PBE+D3(BJ) gives a sheet of InGaSSe in R3m (4 layers) a cleavage energy of 0.34 J/m². PBE+D3(BJ) gives a 2D slab of niobium diselenide (NbSe₂) in P6₃/mmc, #194 (3 monolayers) a cleavage energy of 0.58 J/m².